Task: estimate the r2SCAN+U+rVV10 result for CeFeCl6 [C2/m].
Answer: occupied Cl 3p band center relative to the valence band maximum -2.16 eV

Task: estimate the r2SCAN+rVV10 result for C30H44P2PtS2 [P-1].
Answer: occupied H 1s band center relative to the valence band maximum -5.94 eV, n(S 3p) per atom summed over filled states 4.1 and occupied S 3p band center relative to the valence band maximum -3.64 eV

Q: What does r2SCAN+rVV10 give for Ge5Te4Se [I4/mmm]?
A: The occupied Te 5p band center relative to the valence band maximum is -3.45 eV, the n(Se 4p) per atom summed over filled states is 4.4 and the occupied Se 4p band center relative to the valence band maximum is -3.51 eV.

Q: What does r2SCAN+rVV10 give for Rb3In2Sb3 [Cmcm]?
A: The occupied Sb 5s band center relative to the valence band maximum is -8.85 eV, the n(Sb 5p) per atom summed over filled states is 3.9 and the occupied Sb 5p band center relative to the valence band maximum is -1.98 eV.